First-principles data

crystal & space group & functional & mean Bader basin volume (Hg) [Å³] & mean Bader basin volume (C) [Å³] & mean Bader basin volume (N) [Å³] & mean Bader basin volume (H) [Å³] & mean Bader basin volume (Br) [Å³] \\
\hline
C₁₂H₈Br₂HgN₄ & P1̄ & r2SCAN+rVV10 & 24.1 & 10.2 & 18.4 & 6.1 & 39.7 \\